At the r2SCAN, with independent particles level, Pb2Y (space group I4_1/amd) shows an Im(ñ) of the film at 248 nm of 2.62 and a thin-film refractive index (n) at λ = 248 nm of 1.48.